DFT results

Calculations on InAlSnO5 (P-1) with r2SCAN+rVV10 yield a unit-cell volume of 390.7 Å³ and a number of formula units Z of 4. With DFT-r2SCAN, we obtain for A15 triniobium tin a unit cell volume of 149.2 Å³ and a number of formula units Z of 2. Calculations on Ga3BN4 (Cm) with DFT-HSE06 yield a cell volume of 158.2 Å³ and a number of formula units Z of 2. Calculations on Ba2Mg6Si2Ge (Amm2) with DFT-r2SCAN yield a conventional cell volume (22 atoms) of 571.9 Å³. Calculations on Ge3I4Br2 (P-3m1) with r2SCAN+D4 yield a cell volume (9 atoms) of 307.3 Å³ and a volume per atom of 34.15 Å³. With rVV10, we obtain for PbCdS2 (P4/mmm) a conventional cell volume (4 atoms) of 97.53 Å³. Calculations on scandium niobate (I-4m2) with DFT-PBE yield a unit cell volume of 161.9 Å³ and a number of atoms in the cell of 12. With r2SCAN+SOC, we obtain for KBr3 (P-1) a volume of the unit cell of 306.3 Å³ and a number of formula units Z of 2.